compound; space group; method; result
PtCu6Pb; P-6m2; PET-OMat-S (machine-learned potential); "unit cell volume 112.5 Å³; number of formula units Z 1"
rock-salt cesium chloride; Fm3̄m; PBEsol; unit cell volume (Z = 4) 327.0 Å³
Yb2ScInO; P4/mmm; BEEF-vdW; "volume of the conventional unit cell 103.0 Å³; number of formula units Z 1"
Al₂NiS₄; C2/m; HISS; volume of the conventional unit cell (Z = 2) 232.6 Å³
rhombohedral bismuth; R3̄m; PET-OMat-S (machine-learned potential); cell volume V (hexagonal axes, 6 atoms) 219.7 Å³
As₅Sb₃Sc₁₀Se₂; Pm; HSE06; "unit cell volume 436.5 Å³; number of formula units Z 1"
BaFeSn; P1̄; r2SCAN; cell volume (78 atoms) 2360 Å³
Al₃Ti₂Zr; Cmmm; r2SCAN; "volume of the conventional unit cell 206.8 Å³; number of formula units Z 2"
C₅GePb₆; R3; PBEsol; "volume of the unit cell (hexagonal axes) 721.6 Å³; number of formula units Z 3"
MnO₇Sb₂Zn; C2; PBE; unit cell volume (Z = 2) 329.8 Å³
Bi₂Lu₆W; P6̄2m; r2SCAN; "cell volume (9 atoms) 242.4 Å³; volume per atom 26.93 Å³"
Al₂Mn; P4/mmm; PBEsol; cell volume V (3 atoms) 46.72 Å³